Simulation summary

tetragonal thallium manganese fluoride (Tl₂MnF₄) (space group P4₁22, no. 91) was studied in PBE+U, where its unit cell volume equals 579.6 Å³ and its number of formula units Z equals 4.
orthorhombic GeSnO₄ (space group Cmmm, no. 65) was studied in r2SCAN, where its unit cell volume equals 128.7 Å³ and its number of atoms in the cell equals 12.